Simulation summary

According to DFT (r2SCAN), CuTeCl (No. 63) has a unit cell volume (12 atoms) of 309.6 Å³ and a volume per atom of 25.80 Å³.

According to DFT (PBEsol), Y2NiAl4Ge2 (No. 139) has a cell volume of 324.3 Å³ and a number of formula units Z of 2.

According to hybrid DFT (HSE06), Rb3K2AgBi2 (No. 166) has a conventional cell volume (hexagonal axes, 24 atoms) of 1010 Å³ and a volume per atom of 42.08 Å³.

According to TM, Cs2NbVS4 (No. 187) has a unit cell volume (8 atoms) of 172.0 Å³ and a volume per atom of 21.50 Å³.

According to DFT (r2SCAN), La2MgSiO6 (No. 148) has a volume of the unit cell (hexagonal axes, 30 atoms) of 331.8 Å³.

At the r2SCAN+rVV10 level, rock-salt baria (No. 225) shows a unit cell volume of 168.0 Å³ and a number of formula units Z of 4.

According to DFT (r2SCAN), C15 TiFe2 (No. 227) has a cell volume V of 318.2 Å³, a number of atoms in the cell of 24 and a volume per atom of 13.26 Å³.

According to DFT (PBE), In2TeS (No. 46) has a cell volume V of 483.0 Å³ and a number of formula units Z of 4.

At the DFT (r2SCAN) level, Ca2SbN3 (No. 12) shows a unit cell volume of 321.1 Å³ and a number of atoms in the cell of 24.

At the CHGNet 0.3.0 (machine-learned potential) level, TaW3Mo2 (No. 8) shows a volume of the conventional unit cell of 196.4 Å³ and a number of atoms in the cell of 12.

At the HISS level, ZrPt3Si2 (No. 191) shows a volume of the unit cell (Z = 1) of 95.16 Å³.

According to DFT (PBEsol), Sb4GaN5 (No. 160) has a volume of the conventional unit cell (hexagonal axes, Z = 3) of 546.9 Å³.

According to MACE-MPA-0+D3(BJ) (machine-learned potential), Hf3TiS2Se6 (No. 156) has a volume of the conventional unit cell of 271.3 Å³ and a number of formula units Z of 1.

At the PET-OMat-S (machine-learned potential) level, PdPtB (No. 10) shows a unit cell volume of 78.76 Å³ and a number of atoms in the cell of 6.

According to MACE-MPA-0 (machine-learned potential), ScYAl2O6 (No. 123) has a volume of the conventional unit cell (Z = 1) of 99.09 Å³ and a volume per atom of 9.909 Å³.

At the PET-OMat-S (machine-learned potential) level, Hf5CN4 (No. 87) shows a unit cell volume (Z = 2) of 237.0 Å³ and a volume per atom of 11.85 Å³.

According to DFT (r2SCAN), CuGePSe (No. 29) has a unit cell volume of 324.5 Å³ and a number of atoms in the cell of 16.

According to DFT (r2SCAN), YPd3Au4 (No. 139) has a volume of the conventional unit cell (16 atoms) of 279.4 Å³.

According to DFT (PBE), Zr3Si3N8 (No. 146) has a unit cell volume (hexagonal axes, 42 atoms) of 505.3 Å³.

According to DFT (PBEsol), MgScAl6 (P4/mmm) has a unit cell volume of 137.5 Å³ and a number of formula units Z of 1.

According to DFT (PBEsol), HfAs (R3m) has a unit cell volume (hexagonal axes, Z = 6) of 231.6 Å³.

At the DFT (r2SCAN) level, Nb2WCrC2 (No. 99) shows a cell volume V (6 atoms) of 73.73 Å³ and a volume per atom of 12.29 Å³.

At the DFT (PBEsol) level, K2Ti2O5 (potassium dititanate) (No. 12) shows a volume of the conventional unit cell of 277.3 Å³ and a number of atoms in the cell of 18.

At the SevenNet-l3i5 (machine-learned potential) level, CdZnAl4O8 (No. 160) shows a cell volume (hexagonal axes) of 438.5 Å³ and a number of formula units Z of 3.